Task: estimate the r2SCAN+rVV10 result for Pt2RbSe3 (R-3m).
Answer: cell volume V (hexagonal axes, 36 atoms) 944.3 Å³ and volume per atom 26.23 Å³

Q: What does r2SCAN+rVV10 give for MgRbP (P63/mmc)?
A: The unit cell volume (Z = 2) is 176.5 Å³.

Q: What does BLYP give for Mg2GeO4 (Fd-3m)?
A: The unit cell volume is 593.0 Å³ and the number of formula units Z is 8.

Task: estimate the PBEsol result for ZrSi5C3Ge3 (P3m1).
Answer: unit cell volume 175.1 Å³, number of atoms in the cell 12 and volume per atom 14.59 Å³

Task: estimate the PET-OMat-S (machine-learned potential) result for Hf3ScN4 (Pm-3m).
Answer: unit cell volume 92.68 Å³ and number of formula units Z 1

Task: estimate the LDA result for ZnPb5STe5 (P3m1).
Answer: cell volume 447.2 Å³ and number of atoms in the cell 12

Q: What does PBEsol give for Pt2Sc3 (P-3m1)?
A: The conventional cell volume (Z = 1) is 99.18 Å³ and the volume per atom is 19.84 Å³.

Q: What does WC give for Be3Hg2S4Se (R3m)?
A: The unit cell volume (hexagonal axes) is 563.8 Å³, the number of atoms in the cell is 30 and the volume per atom is 18.79 Å³.

Task: estimate the r2SCAN+U result for V2GaSr2O9 (P21/m).
Answer: cell volume (28 atoms) 374.1 Å³

Task: estimate the r2SCAN result for Pd5Tl2Se6 (P42/mnm).
Answer: unit cell volume (Z = 2) 646.9 Å³

Task: estimate the r2SCAN+rVV10 result for C8H7N3 (P21/c).
Answer: conventional cell volume 657.4 Å³, number of atoms in the cell 72 and volume per atom 9.130 Å³

Q: What does LDA give for Ag3Cs3Sb2 (R-3m)?
A: The unit cell volume (hexagonal axes) is 820.1 Å³ and the number of formula units Z is 3.

Q: What does r2SCAN give for Al4ZrTa (F-43m)?
A: The unit cell volume is 395.6 Å³ and the number of formula units Z is 4.

Q: What does PBEsol give for ScZnAsSe (R3m)?
A: The volume of the unit cell (hexagonal axes, 12 atoms) is 300.3 Å³ and the volume per atom is 25.03 Å³.

Q: What does r2SCAN+rVV10 give for Al5NiRu4 (P4/mmm)?
A: The cell volume V is 129.1 Å³ and the number of formula units Z is 1.

Task: estimate the LDA result for PbTaSeS (P31m).
Answer: unit-cell volume (12 atoms) 263.3 Å³ and volume per atom 21.94 Å³

Task: estimate the PET-MAD-S 1.6 (machine-learned potential) result for AgCu2Au (P3m1).
Answer: volume of the unit cell (Z = 1) 59.20 Å³ and volume per atom 14.80 Å³

Q: What does r2SCAN give for SnCdGe2O7 (C2)?
A: The volume of the unit cell is 285.1 Å³ and the number of atoms in the cell is 22.

Task: estimate the r2SCAN+rVV10 result for ScLuSb2 (R-3m).
Answer: unit cell volume (hexagonal axes, 12 atoms) 317.9 Å³

Q: What does BEEF-vdW give for Al2GaHf (Fmmm)?
A: The cell volume (Z = 4) is 277.7 Å³.

Q: What does PBEsol give for L12 Al3Hf?
A: The unit cell volume is 66.59 Å³, the number of atoms in the cell is 4 and the volume per atom is 16.65 Å³.

Task: estimate the r2SCAN result for Mg4SiGeO8 (F-43m).
Answer: cell volume 541.4 Å³ and number of formula units Z 4

Task: estimate the SCAN result for rhombohedral Bi2Se3.
Answer: unit cell volume (hexagonal axes, 15 atoms) 446.1 Å³ and volume per atom 29.74 Å³

Task: estimate the MS-PBEl result for BiCuAg (I4mm).
Answer: unit cell volume 117.7 Å³ and number of atoms in the cell 6

Task: estimate the WC result for ordered Ga1.5In0.5O3 (Cm).
Answer: volume of the unit cell 231.8 Å³, number of atoms in the cell 20 and volume per atom 11.59 Å³

Q: What does r2SCAN give for Rb10Cd2O7 (R-3)?
A: The unit cell volume (hexagonal axes, 57 atoms) is 1472 Å³.

Task: estimate the r2SCAN result for CuMnP (P4222).
Answer: conventional cell volume (Z = 4) 174.4 Å³

Q: What does r2SCAN+rVV10 give for Y4BiAsTe2 (P2/m)?
A: The unit-cell volume (Z = 1) is 227.3 Å³ and the volume per atom is 28.41 Å³.

Task: estimate the PBEsol result for Hf8Si (I4/mmm).
Answer: volume of the conventional unit cell 364.5 Å³, number of atoms in the cell 18 and volume per atom 20.25 Å³

Task: estimate the r2SCAN result for Li3Lu3ZnAg2 (P-6).
Answer: cell volume V (9 atoms) 185.7 Å³

Q: What does r2SCAN give for CdCu2GeS4 (Pc)?
A: The conventional cell volume is 317.4 Å³ and the number of formula units Z is 2.

Q: What does r2SCAN give for Mg2K2O3 (P21/c)?
A: The volume of the conventional unit cell (14 atoms) is 209.9 Å³ and the volume per atom is 14.99 Å³.